CsPbTlCl6 [P312] by PBEsol => orientationally averaged electronic relative permittivity εr,∞ 3.069, zero-frequency electronic refractive index (directional average) 1.752
Cd2MgSTe2 [Cm] by PBEsol (remark: doubtful) => orientationally averaged electronic relative permittivity εr,∞ 6.984, average κL at 300 K 4.333 W/(m K), κl,avg (300 K, no isotope scattering) 4.419 W/(m K), zero-frequency electronic refractive index (directional average) 2.643
Ag2Al2Se3Te [C2], under biaxial strain of -2% in the (001) plane by PBEsol (remark: doubtful) => orientationally averaged electronic relative permittivity εr,∞ 7.885, zero-frequency electronic refractive index (directional average) 2.808
ZnIr2Te4 [Fd-3m] by PBEsol (remark: doubtful) => orientationally averaged electronic relative permittivity εr,∞ 17.96, average κL at 300 K 11.51 W/(m K), κl,avg (300 K, no isotope scattering) 11.73 W/(m K), zero-frequency electronic refractive index (directional average) 4.237
La2C2SO [Cm] by PBEsol => orientationally averaged electronic relative permittivity εr,∞ 5.496, zero-frequency electronic refractive index (directional average) 2.344
CsRb3Sr2Ca2As4 [Fmm2], at 0.5 GPa by PBEsol (remark: doubtful) => orientationally averaged electronic relative permittivity εr,∞ 6.146, zero-frequency electronic refractive index (directional average) 2.479
Li2Ba2ZrSeS4 [C2/m] by PBEsol (remark: doubtful) => orientationally averaged electronic relative permittivity εr,∞ 6.306, zero-frequency electronic refractive index (directional average) 2.511
InGaAl4P2As4 [Cm] by r2SCAN+D3(BJ)-ATM => orientationally averaged electronic relative permittivity εr,∞ 8.760, zero-frequency electronic refractive index (directional average) 2.960
Hf2GeN4 [I-42d] by r2SCAN+D3(BJ) => orientationally averaged electronic relative permittivity εr,∞ 6.891, zero-frequency electronic refractive index (directional average) 2.625, signed birefringence (nε − nω) 0.097
K2AsBr5 [C2] by r2SCAN+D3(BJ) => orientationally averaged electronic relative permittivity εr,∞ 2.893, zero-frequency electronic refractive index (directional average) 1.701
Ca2Zn3Se4Te [Imm2] by PBEsol (remark: doubtful) => orientationally averaged electronic relative permittivity εr,∞ 6.217, zero-frequency electronic refractive index (directional average) 2.493
Mg2CdZnSe4 [P-4m2], under biaxial strain of +2% in the (110) plane, other dimensions fixed by r2SCAN+D3(BJ) => orientationally averaged electronic relative permittivity εr,∞ 5.232, zero-frequency electronic refractive index (directional average) 2.287